Task: estimate the self-consistent phonons (a learned potential corrected by r2SCAN, on DFT's structure as the potential relaxed it when warm) result for BeGeP2 (I-42d) (temperature: 300).
Answer: vibrational free energy at room temperature from SCPH with an r2SCAN-corrected potential 36.2 meV atom⁻¹, S_vib (300 K, SCPH, r2SCAN-corrected MLIP) 77.6 J/(mol K), dynamical stabilization temperature (SCPH, r2SCAN-corrected potential) 0.0 K and lattice anharmonicity σ at room temperature (SCPH with an r²SCAN-corrected force field, zero-point effects omitted) 0.15

Q: What does GGA-PBEsol give for calcium thioaluminate (CaAl2S4) (I422)?
A: The heat capacity at room temperature under constant pressure is 154.00 J/(mol K), the standard entropy at 298.15 K is 185.71 J/(mol K), the static refractive index n(0) averaged over directions is 2.297 and the birefringence (n_e − n_o) is 0.131.